We ran PBEsol with the coupling to phonons, with spin-orbit coupling on Ta2Te (tantalum telluride) (P4/nmm, tetragonal) and found that its Sommerfeld coefficient γ, with spin-orbit coupling is 9.11 mJ/(mol K²).